With WC, we obtain for Co2GaGe (cobalt gallium germanide) in Fm-3m (+0.75% uniaxial strain along [111]) an orbital moment of the most magnetic element of 0.027 μB.
With LDA, we obtain for CrCo2Ge (chromium cobalt germanide) in Fm-3m (-4.5% biaxial strain in the (110) plane) an orbital moment of the most magnetic element of 0.004 μB, an energy relative to the unstrained cell of 74.66 meV/atom and a mean in-plane stress, positive in tension of -24.84 GPa.
With LDA, we obtain for MnFe2PtNi4 intermetallic in P4/mmm an orbital moment of the most magnetic element of 0.015 μB, a Poisson's ratio (Hill average) of 0.286, a longitudinal speed of sound in a polycrystal of 5.613 km/s, a transverse speed of sound in a polycrystal of 3.075 km/s and an elastic Debye temperature of 459.3 K.